Task: estimate the SevenNet-l3i5 (machine-learned potential) result for Au5Si [C2/m, no. 12].
Answer: volume per atom 17.9 Å3/atom